Calculated properties

compound  space group  case  observed  method  remark  result
antifluorite Na$_2$O  -  -  -  vdW-DF2  -  computed minimum vertical gap between the valence and conduction bands 1.95 eV
NdPaC$_2$  No. 166  -  -  HSE06  4f levels left out  computed minimum vertical gap between the valence and conduction bands 0.10 eV
Sr$_4$LaMn$_5$O$_{13}$  No. 6  -  -  HSE06  -  computed minimum vertical gap between the valence and conduction bands 2.71 eV
Na2AgInI6  R3  -  -  r2SCAN+rVV10  -  computed minimum vertical gap between the valence and conduction bands 1.99 eV; computed E$_g$ (with SOC) 1.76 eV
Y$_2$MgVO$_6$  No. 14  -  -  r2SCAN+U  -  computed minimum vertical gap between the valence and conduction bands 1.36 eV
TlNpCl5  C2/c  -  -  HSE06  -  computed minimum vertical gap between the valence and conduction bands 3.16 eV
C₁₄H₁₀AgN₅O₃S₂  P2/c, #13  -  -  HSE06  -  computed minimum vertical gap between the valence and conduction bands 3.11 eV; computed E$_g$ (with SOC) 2.85 eV
NaTlAgCl$_3$  No. 11  -  -  r2SCAN+rVV10  -  computed minimum vertical gap between the valence and conduction bands 2.72 eV; computed E$_g$ (with SOC) 2.66 eV
silinaite (NaLiSi$_2$O$_5$·2H$_2$O)  -  -  -  HSE06  -  computed minimum vertical gap between the valence and conduction bands 6.89 eV; computed E$_g$ (with SOC) 6.89 eV
NbSbO4  P21/c  -  NbSbO4 (Pna21): band gap 3.12 eV (powder); NbSbO4 (stibiocolumbite, Pna21): density 5.728 g/cm³ (calculated from X-ray cell)  HSE06  -  computed minimum vertical gap between the valence and conduction bands 3.59 eV; density 5.63 g/cm^3; decomposition energy (negative if stable) -16 meV/atom
CeFe₂GeO₆  No. 12  -  -  HSE06  -  computed minimum vertical gap between the valence and conduction bands 2.08 eV
Na2CdSi2O6  Pmn21  -  -  r2SCAN  -  computed minimum vertical gap between the valence and conduction bands 3.70 eV
K$_2$PdBr$_2$Cl$_2$  No. 25  -  -  HSE06  -  computed minimum vertical gap between the valence and conduction bands 2.70 eV; computed E$_g$ (with SOC) 2.58 eV
In$_2$Ti$_2$O$_7$  No. 227  -  -  HSE06  -  computed minimum vertical gap between the valence and conduction bands 2.25 eV
inverse spinel MgIn$_2$S$_4$  No. 74  structure from r2SCAN relaxation  -  PBEsol-1/2  -  computed minimum vertical gap between the valence and conduction bands 2.19 eV
BaSrPdO$_3$  No. 70  -  -  HSE06  -  computed minimum vertical gap between the valence and conduction bands 2.11 eV; computed E$_g$ (with SOC) 2.12 eV